First-principles data

| Crystal | Symmetry | Functional | Wavelength of the dip in reflectivity [nm] | Minimum reflectance of the dip [%] |
|---|---|---|---|---|
| Ir2In3 | Immm | r2SCAN | 450 | 34 |
| Li2AuGe | F-43m | r2SCAN | 490 | 9 |
| HfRuRhZn | Pmmm | r2SCAN | 720 | 40 |
| HfPd | Pm-3m | r2SCAN | 410 | 17 |
| Ba6Ag5In | Immm | r2SCAN | 610 | 26 |
| CaMo2Ge2C | P4/mmm | r2SCAN | 440 | 44 |
| Ni3Zn5 | Cmmm | r2SCAN | 510 | 41 |
| FeCo7 | P4/mmm | r2SCAN | 440 | 52 |
| TiV3C | Pnma | r2SCAN | 530 | 51 |
| Y4CuAg2Al | R-3m | r2SCAN | 420 | 39 |
| LaMg2Ga6 | Immm | r2SCAN | 470 | 59 |
| La2Pt4Ga3Si | P-4m2 | r2SCAN | 520 | 44 |
| LaRuSn | Pnma | r2SCAN | 550 | 43 |
| Hf4InAl | C2/m | r2SCAN | 450 | 48 |
| SrIr | P63/mmc | r2SCAN | 710 | 34 |
| Ta2VRh | P4/mmm | r2SCAN | 400 | 48 |
| BaSrCa2Cu | P4/mmm | r2SCAN | 420 | 36 |
| YAgSb2 | P4/nmm | r2SCAN | 510 | 44 |
| BaPdPtAl | R3m | r2SCAN | 470 | 42 |
| YPt3Sb | I4mm | r2SCAN | 570 | 48 |
| Li4Ga | R-3m | r2SCAN | 460 | 36 |
| MnRhGe | P-62m | r2SCAN | 520 | 47 |
| Au2Zn2Al | Cmc2_1 | r2SCAN | 570 | 62 |
| LaCoC2 | Amm2 | r2SCAN | 670 | 39 |
| SrNiGe2 | Cmcm | r2SCAN | 460 | 37 |
| Mg4MnTa3N8 | R-3m | r2SCAN | 730 | 10 |
| La2BiNF | I-4m2 | r2SCAN | 600 | 15 |
| YRh2Zn | Fm-3m | r2SCAN | 620 | 46 |
| MoNiIr2 | I4/mmm | r2SCAN | 630 | 60 |
| La2P3 | R-3m | r2SCAN | 440 | 42 |
| Sc4MgPd5 | P4/mmm | r2SCAN | 420 | 24 |
| BaSrAs4 | Pm | r2SCAN+rVV10 | 580 | 34 |